Computed values

crystal	space group	method	remark	result
Ba2Ag3Se2S2	I4/mmm	PET-MAD-S 1.6 (machine-learned potential)	-	unit cell volume (Z = 2) 456.7 Å³
ordered Mg0.5Zn0.5GeAs2	Pc	r2SCAN+rVV10	-	unit cell volume (16 atoms) 374.1 Å³
Ti2V3CN4	P-6m2	r²SCAN	-	unit cell volume (Z = 1) 91.46 Å³; volume per atom 9.146 Å³
Nb7Ge	I4/mmm	GGA-PBEsol	-	unit cell volume (16 atoms) 274.7 Å³; volume per atom 17.17 Å³
Ag4PdNiSn2	Pm	GGA-PBEsol	-	unit cell volume 133.3 Å³; number of atoms in the cell 8
MgLa2TiO6	R-3	MACE-MPA-0 (machine-learned potential)	-	unit cell volume (hexagonal axes, 30 atoms) 372.2 Å³
ordered Ta0.5Nb0.5WO4	Cmm2	GGA-PBEsol	-	unit cell volume 273.8 Å³; number of atoms in the cell 24
KPtSn3	I4mm	r²SCAN	-	unit cell volume 268.9 Å³; number of formula units Z 2; volume per atom 26.89 Å³
MnFe3Ni3Co	Pmm2	MEAM (force field)	-	unit cell volume 183.7 Å³; number of formula units Z 2
Ti4WNi3	P4/mmm	r²SCAN	-	unit cell volume (8 atoms) 112.2 Å³
Mg2GeO4	Fddd	r²SCAN	-	unit cell volume (56 atoms) 621.9 Å³
Y8P3S4	R-3m	r²SCAN	-	unit cell volume (hexagonal axes, 45 atoms) 1036 Å³
IrCo3Ag	R3m	r²SCAN	doubtful	unit cell volume (hexagonal axes) 196.6 Å³; number of atoms in the cell 15
YRu2SiP	I4mm	r²SCAN	-	unit cell volume 159.9 Å³; number of formula units Z 2; volume per atom 15.99 Å³
La2Rh3ZnAs4	P-4m2	r²SCAN	-	unit cell volume 189.5 Å³; number of formula units Z 1; volume per atom 18.95 Å³
EuRhSi3	I4mm	r²SCAN	-	unit cell volume (10 atoms) 174.3 Å³; volume per atom 17.43 Å³